Na2Te(111)/WSe2(0001) heterointerface
functional: r²SCAN+rVV10 with HSE06 band edges
valence band step from the substrate to the film: 0.544 eV
conduction band step from the substrate to the film: 1.85 eV

SrPdAu4 in #187, (0001) slab, top layer SrPdAu, then 3 Au
functional: DFT-r2SCAN
E_vac − EF: 3.90 eV